DFT results

Sc5Rh2PdIn2 (P4/mbm, No. 127) / r2SCAN meta-GGA / unit cell volume 404.0 Å³ / number of atoms in the cell 20
ordered Sc0.5In0.5N (R-3m, No. 166) / DFT (PBEsol) / unit cell volume (hexagonal axes) 142.6 Å³ / number of atoms in the cell 12
Cs4RbNp3O12 (I4/mmm, No. 139) / r2SCAN+U / conventional cell volume (40 atoms) 726.8 Å³ / volume per atom 18.17 Å³
hexagonal La2O3 (P-3m1) / DFT (PBEsol) / volume of the unit cell (Z = 1) 79.70 Å³
Ir3PtCu4 (P4/mmm, No. 123) / DFT (PBEsol) / cell volume V (Z = 1) 103.8 Å³
La2OS2 (Ibam, No. 72) / r2SCAN meta-GGA / unit cell volume (20 atoms) 452.0 Å³ / volume per atom 22.60 Å³
CoNbSi2 (Pmmm, No. 47) / DFT (PBE) / conventional cell volume (Z = 1) 53.44 Å³ / volume per atom 13.36 Å³
epsilon-Ti2N / revPBE / cell volume V 75.94 Å³ / number of formula units Z 2
SnPb3S2Se2 (Cm, No. 8) / DFT (PBEsol) / conventional cell volume (16 atoms) 424.0 Å³ / volume per atom 26.50 Å³
AlB2-type LuB2 / DFT (PBE) / volume of the conventional unit cell 33.40 Å³ / number of atoms in the cell 3
ZrTaWN3 (P3m1, No. 156) / PET-OMAD-S (machine-learned potential) / unit cell volume 64.17 Å³ / number of formula units Z 1
wurtzite InAs (P6_3mc, No. 186) / PBE+D3(BJ) / cell volume V 115.4 Å³ / number of formula units Z 2 / volume per atom 28.84 Å³
Zr2MoGe2 (P4/mbm, No. 127) / r2SCAN meta-GGA / cell volume V 178.6 Å³ / number of formula units Z 2 / volume per atom 17.86 Å³
Sn2GeSe3 (P3m1) / r2SCAN+rVV10 / unit cell volume (6 atoms) 153.7 Å³ / volume per atom 25.62 Å³
MgSnO2 (P4mm, No. 99) / rev-vdW-DF2 / conventional cell volume 197.9 Å³ / number of formula units Z 3
Pd3AsS5 (P212121) / r2SCAN meta-GGA / cell volume V 667.4 Å³ / number of formula units Z 4 / volume per atom 18.54 Å³